r2SCAN+rVV10 predicts that PdIrTe4 (P2/m) has an energy above the convex hull of 1 meV/atom, a cohesive energy Ec of 4.02 eV per atom, a density of states at the Fermi level of 0.33 per eV per atom, a Sommerfeld constant without mass enhancement of 4.62 mJ/(mol K²), a density of 9.12 g cm⁻³ and a heat of formation with spin-orbit effects included of -0.339 eV per atom. r2SCAN predicts that AgAu7Ga3 (C2/m) has an energy above the convex hull of 90 meV/atom, a cohesive energy Ec of 3.27 eV per atom, a density of states at the Fermi level of 0.30 per eV per atom, a Sommerfeld constant without mass enhancement of 7.8 mJ/(mol K²), a density of 13.78 g cm⁻³ and a heat of formation with spin-orbit effects included of -0.060 eV per atom. r2SCAN predicts that Zr2PdAu (P4/mmm) has an energy above the convex hull of 91 meV/atom, a cohesive energy Ec of 5.27 eV per atom, a density of states at the Fermi level of 0.94 per eV per atom, a Sommerfeld constant without mass enhancement of 8.88 mJ/(mol K²), a density of 10.71 g cm⁻³ and a heat of formation with spin-orbit effects included of -0.569 eV per atom. r2SCAN+rVV10 predicts that BaAgBi (P63/mmc) has an energy above the convex hull of 0.0 meV/atom, a cohesive energy Ec of 3.44 eV per atom, a density of states at the Fermi level of 0.004 per eV per atom, a Sommerfeld constant without mass enhancement of 0.027 mJ/(mol K²), a density of 7.69 g cm⁻³ and a heat of formation with spin-orbit effects included of -0.773 eV per atom. r2SCAN gives Zr2Ag2GeSiAs2 (P-4m2) an energy above the convex hull of 104 meV/atom, a cohesive energy Ec of 4.49 eV per atom, a density of states at the Fermi level of 0.18 per eV per atom, a Sommerfeld constant without mass enhancement of 3.52 mJ/(mol K²) and a density of 7.39 g cm⁻³. r2SCAN gives Sc3AlN (Cmmm) an energy above the convex hull of 84 meV/atom, a cohesive energy Ec of 5.21 eV per atom, a density of states at the Fermi level of 0.53 per eV per atom, a Sommerfeld constant without mass enhancement of 6.30 mJ/(mol K²) and a density of 3.38 g cm⁻³. r2SCAN gives B19 TiPt (Pmma) an energy above the convex hull of 7 meV/atom, a density of states at the Fermi level of 0.75 per eV per atom, a Sommerfeld constant without mass enhancement of 3.56 mJ/(mol K²), a density of 13.04 g cm⁻³ and a heat of formation with spin-orbit effects included of -0.994 eV per atom. r2SCAN gives CuAgAu4 (C2/m) an energy above the convex hull of 29 meV/atom, a cohesive energy Ec of 3.44 eV per atom, a density of states at the Fermi level of 0.26 per eV per atom, a Sommerfeld constant without mass enhancement of 3.66 mJ/(mol K²), a density of 16.02 g cm⁻³ and a heat of formation with spin-orbit effects included of -0.032 eV per atom. r2SCAN predicts that LaAu3Zn9 (C2/m) has an energy above the convex hull of 99 meV/atom, a cohesive energy Ec of 2.38 eV per atom, a density of states at the Fermi level of 0.40 per eV per atom, a Sommerfeld constant without mass enhancement of 12.3 mJ/(mol K²), a density of 9.98 g cm⁻³ and a heat of formation with spin-orbit effects included of -0.285 eV per atom. r2SCAN predicts that ZrTi2Ir3 (P4/mmm) has an energy above the convex hull of 35 meV/atom, a cohesive energy Ec of 7.02 eV per atom, a density of states at the Fermi level of 0.54 per eV per atom, a Sommerfeld constant without mass enhancement of 7.62 mJ/(mol K²), a density of 13.43 g cm⁻³ and a heat of formation with spin-orbit effects included of -0.942 eV per atom. r2SCAN predicts that Ti2IrPtCu2Al2 (P-4m2) has an energy above the convex hull of 0.0 meV/atom, a cohesive energy Ec of 5.39 eV per atom, a density of states at the Fermi level of 0.66 per eV per atom, a Sommerfeld constant without mass enhancement of 12.32 mJ/(mol K²), a density of 9.78 g cm⁻³ and a heat of formation with spin-orbit effects included of -0.746 eV per atom. r2SCAN gives MnNi4Au (F-43m) an energy above the convex hull of 87 meV/atom, a cohesive energy Ec of 4.27 eV per atom, a density of states at the Fermi level of 0.89 per eV per atom, a Sommerfeld constant without mass enhancement of 12.54 mJ/(mol K²), a density of 10.94 g cm⁻³ and a heat of formation with spin-orbit effects included of -0.065 eV per atom. r2SCAN gives CaLaPdPt (F-43m) an energy above the convex hull of 45 meV/atom, a cohesive energy Ec of 4.88 eV per atom, a density of states at the Fermi level of 0.53 per eV per atom, a Sommerfeld constant without mass enhancement of 5.00 mJ/(mol K²), a density of 8.71 g cm⁻³ and a heat of formation with spin-orbit effects included of -0.900 eV per atom. r2SCAN+rVV10 gives OsCl4F2 (P-1) an energy above the convex hull of 19 meV/atom, a cohesive energy Ec of 3.26 eV per atom, a density of states at the Fermi level of 0.35 per eV per atom, a Sommerfeld constant without mass enhancement of 5.81 mJ/(mol K²), a density of 4.37 g cm⁻³ and a heat of formation with spin-orbit effects included of -1.030 eV per atom. r2SCAN gives SrCa2YS4 (P2/m) an energy above the convex hull of 40 meV/atom, a cohesive energy Ec of 5.11 eV per atom, a density of states at the Fermi level of 0.23 per eV per atom, a Sommerfeld constant without mass enhancement of 4.40 mJ/(mol K²) and a density of 3.41 g cm⁻³. r2SCAN+rVV10 gives Ba4BiSe2 (I41/amd) an energy above the convex hull of 104 meV/atom, a cohesive energy Ec of 4.11 eV per atom, a density of states at the Fermi level of 0.42 per eV per atom, a Sommerfeld constant without mass enhancement of 6.93 mJ/(mol K²), a density of 5.21 g cm⁻³ and a heat of formation with spin-orbit effects included of -1.698 eV per atom. r2SCAN gives Rh2InAs (P21/c) an energy above the convex hull of 0.0 meV/atom, a cohesive energy Ec of 4.58 eV per atom, a density of states at the Fermi level of 0.41 per eV per atom, a Sommerfeld constant without mass enhancement of 3.88 mJ/(mol K²) and a density of 9.67 g cm⁻³. r2SCAN gives YMn9Si2 (I41/amd) an energy above the convex hull of 40 meV/atom, a cohesive energy Ec of 3.78 eV per atom, a density of states at the Fermi level of 0.65 per eV per atom, a Sommerfeld constant without mass enhancement of 18.2 mJ/(mol K²) and a density of 5.91 g cm⁻³. r2SCAN predicts that CaZnSn (P63/mmc) has an energy above the convex hull of 24 meV/atom, a cohesive energy Ec of 2.84 eV per atom, a density of states at the Fermi level of 0.09 per eV per atom, a Sommerfeld constant without mass enhancement of 0.66 mJ/(mol K²), a density of 4.95 g cm⁻³ and a heat of formation with spin-orbit effects included of -0.568 eV per atom. r2SCAN gives Sc2Pt2In3Ge (Cm) an energy above the convex hull of 84 meV/atom, a cohesive energy Ec of 4.57 eV per atom, a density of states at the Fermi level of 0.25 per eV per atom, a Sommerfeld constant without mass enhancement of 4.64 mJ/(mol K²), a density of 9.47 g cm⁻³ and a heat of formation with spin-orbit effects included of -0.749 eV per atom. r2SCAN predicts that ZrV4Mn5 (P4/mmm) has an energy above the convex hull of 17 meV/atom, a cohesive energy Ec of 4.24 eV per atom, a density of states at the Fermi level of 0.65 per eV per atom, a Sommerfeld constant without mass enhancement of 15.2 mJ/(mol K²) and a density of 6.54 g cm⁻³. r2SCAN predicts that YScMn2Si2 (P4mm) has an energy above the convex hull of 33 meV/atom, a cohesive energy Ec of 4.63 eV per atom, a density of states at the Fermi level of 0.54 per eV per atom, a Sommerfeld constant without mass enhancement of 7.62 mJ/(mol K²) and a density of 4.60 g cm⁻³. r2SCAN gives LiAg2RuF8 (P2/m) an energy above the convex hull of 60 meV/atom, a cohesive energy Ec of 3.61 eV per atom, a density of states at the Fermi level of 0.12 per eV per atom, a Sommerfeld constant without mass enhancement of 3.4 mJ/(mol K²) and a density of 4.55 g cm⁻³. r2SCAN gives YPtZn3 (P21/m) an energy above the convex hull of 36 meV/atom, a cohesive energy Ec of 3.49 eV per atom, a density of states at the Fermi level of 0.38 per eV per atom, a Sommerfeld constant without mass enhancement of 4.50 mJ/(mol K²), a density of 9.14 g cm⁻³ and a heat of formation with spin-orbit effects included of -0.635 eV per atom. r2SCAN predicts that Y2AuO2 (I4/mmm) has an energy above the convex hull of 49 meV/atom, a cohesive energy Ec of 6.31 eV per atom, a density of states at the Fermi level of 0.17 per eV per atom, a Sommerfeld constant without mass enhancement of 2.05 mJ/(mol K²), a density of 7.60 g cm⁻³ and a heat of formation with spin-orbit effects included of -2.837 eV per atom. r2SCAN predicts that Y2Rh4Ga3Ge (P-4m2) has an energy above the convex hull of 45 meV/atom, a cohesive energy Ec of 5.11 eV per atom, a density of states at the Fermi level of 0.51 per eV per atom, a Sommerfeld constant without mass enhancement of 12.1 mJ/(mol K²) and a density of 8.16 g cm⁻³. r2SCAN gives MgAu5Al (P4/mmm) an energy above the convex hull of 52 meV/atom, a cohesive energy Ec of 3.52 eV per atom, a density of states at the Fermi level of 0.33 per eV per atom, a Sommerfeld constant without mass enhancement of 5.46 mJ/(mol K²), a density of 13.75 g cm⁻³ and a heat of formation with spin-orbit effects included of -0.331 eV per atom. r2SCAN gives Sc2Co3Ni (P63/mmc) an energy above the convex hull of 6 meV/atom, a cohesive energy Ec of 4.82 eV per atom, a density of states at the Fermi level of 0.54 per eV per atom, a Sommerfeld constant without mass enhancement of 7.68 mJ/(mol K²) and a density of 6.58 g cm⁻³. r2SCAN+U predicts that Sr7CaMnFe7O24 (R3m) has an energy above the convex hull of 13 meV/atom, a density of states at the Fermi level of 0.12 per eV per atom, a Sommerfeld constant without mass enhancement of 11.2 mJ/(mol K²) and a density of 5.45 g cm⁻³. r2SCAN+rVV10 predicts that LaSnS (P4/nmm) has an energy above the convex hull of 18 meV/atom, a cohesive energy Ec of 5.26 eV per atom, a density of states at the Fermi level of 0.47 per eV per atom, a Sommerfeld constant without mass enhancement of 3.36 mJ/(mol K²), a density of 6.05 g cm⁻³ and a heat of formation with spin-orbit effects included of -1.667 eV per atom. r2SCAN predicts that Hf3Cu2 (I4/mmm) has an energy above the convex hull of 73 meV/atom, a cohesive energy Ec of 5.47 eV per atom, a density of states at the Fermi level of 0.66 per eV per atom, a Sommerfeld constant without mass enhancement of 7.75 mJ/(mol K²), a density of 12.37 g cm⁻³ and a heat of formation with spin-orbit effects included of -0.092 eV per atom. r2SCAN predicts that Fe5Ni2Ir (I4/mmm) has an energy above the convex hull of 64 meV/atom, a cohesive energy Ec of 5.04 eV per atom, a density of states at the Fermi level of 0.77 per eV per atom, a Sommerfeld constant without mass enhancement of 14.48 mJ/(mol K²), a density of 10.04 g cm⁻³ and a heat of formation with spin-orbit effects included of -0.069 eV per atom.